Crystal, Space group, Case, Functional, Remark, Result
amorphous Ge24Se65Te11, -, -, r2SCAN+rVV10, a learned potential made the glass, material density 4.344 g/cm^3; elastic modulus (E) 13.899 GPa; mean coordination 2.510; mean bond distance 2.416 Å; energy of formation -0.129 eV/atom
Rb2UI6, P2_1/c, -, r2SCAN+U, -, Rb 4p electron count per atom (filled states) 6.0; band center ε_4p − E_VBM of occupied Rb states -9.99 eV; U 6d electron count per atom (filled states) 2.4; U 5f electron count per atom (filled states) 2.8; band center ε_5f − E_VBM of occupied U states -0.63 eV; I 5p electron count per atom (filled states) 5.4
UVO5, Pbcm, T = 300 K, r2SCAN+U, -, median speed of the phonons responsible for heat conduction along the hardest heat-flow direction 2.0 km/s; median relaxation time of heat-carrying phonons along the lowest-κ direction 8.7 ps
AgZn2GaS4, I-42m, -, DFT-r2SCAN, signs depend on the cell's orientation, NLO coefficient d14 -12.5 pm/V
sodium chromate (Na2CrO4), Cmcm, -, DFT-r2SCAN, -, stiffness coefficient c44 21.4 GPa; stiffness coefficient c55 25.6 GPa; stiffness coefficient c66 10.6 GPa
ScSbSe3, R3m, -, r2SCAN + SOC, "The undoped crystal's own electrons and holes change the coefficient by 10 μV/K or more up to 10¹⁸ per cm³ at 900 K, and the second set's often at heavier doping and lower temperature too. Those values hang on the gap, and on giving electrons and holes the same relaxation time. r2SCAN usually makes a gap too narrow. HSE06 gives these bands a gap of 0.98 eV", Seebeck coefficient along c at zero doping and T = 600 K 557 uV/K; Seebeck coefficient along c at zero doping and T = 900 K 399 uV/K
FrCoFeF6, Imma, -, r2SCAN+U, -, mean Fr Bader volume 41.5 Å³; mean Co Bader volume 9.0 Å³; mean Fe Bader volume 7.2 Å³; mean F Bader volume 14.5 Å³
KSeO2F, P21/m, "+1.6% uniaxial strain along [100], other dimensions held", DFT-HSE06, without LO-TO splitting, ω_max(Γ) 936 cm-1
ScCd3InO6, R3m, "Na substituting for Cd (site 2 of 3), 1 in 12", DFT-HSE06, "doubtful: a missing or small moment may come from starting with too little spin, or none", calculated max. energy gap near EF 1.962 eV; calculated energy separation between the highest filled and lowest empty states 0.000 eV; total spin moment ms of the cell 0.000 μB; highest spin magnetic moment among all atomic sites 0.036 μB
C7H6FNS, P-1, -, r2SCAN+rVV10, -, S 3p electron count per atom (filled states) 4.4; band center ε_3p − E_VBM of occupied S states -1.47 eV; F 2p electron count per atom (filled states) 5.3; band center ε_2p − E_VBM of occupied F states -6.77 eV
InGaAlVAs4, Pm, "+2.4% uniaxial strain along [100], other dimensions held", SevenNet-0 (machine-learned potential), -, lowest ω_opt(Γ) (< 0 if imaginary) 47.27 cm-1
NbTe3Se8, C2/m, -, HLE17, -, "near-Fermi-level density of states (DOS, window half-width ≈ 0.4 eV) 0.409 states/eV per atom"
Ba4Np3S10, I4/mmm, -, r2SCAN+rVV10, -, conduction-band density-of-states effective mass 3.8 m_0; CB effective density of states at 300 K 1.9e+20 cm⁻³; energy offset of the next same-spin conduction band 0.00 eV; hole mass 1.9 m_0; hole DOS mass mdh 3.5 m_0; valence band effective density of states Nv at 300 K 1.7e+20 cm⁻³
Ag2In2Te3Se, C2, conduction electrons, HSE06 + SOC, -, S at carrier concentration 1e+18 cm⁻³ and T = 300 K -187 uV/K; S at carrier concentration 1e+19 cm⁻³ and T = 300 K -62 uV/K
LaMnF5, C2/c, -, DFT-HSE06, -, largest absolute integrated magnetization in any Mn atomic sphere 4.22 μB
NiH2F6, C2/c, -, r2SCAN+U, -, NN H–F separation 1.01 Å; nearest-neighbour spacing d(F–F) 1.40 Å; NN Ni–F separation 2.00 Å